* Ba2Cu2O3 (C2/m), (111) surface, ending in O over Cu: r2SCAN computed surface bandgap Eg 1.90 eV